When B6CLi (Amm2, no. 38) (at 300 K) is calculated with r2SCAN, the lattice thermal conductivity is 55 W/(m K), the isotopically pure lattice thermal conductivity is 60 W/(m K), the lattice thermal conductivity in 100 nm grains is 19 W/(m K), the lattice thermal diffusivity is 22 mm²/s, the isochoric heat capacity is 2.54 MJ/(m³ K) and the heat capacity weighted anharmonic linewidth percent of frequency is 0.61. We ran r2SCAN on Co2S2Sc7 (Imm2, no. 44) and found that its unscreened plasma energy of free electrons is 1.43 eV, its least unscreened plasma energy over polarisations is 0.93 eV, its lowest plasmon is 10.79 eV, its sunlight absorbed by an opaque piece is 49 %, its daylight through a 10 nm film is 29 % and its width of hyperbolic range is 0.00 eV.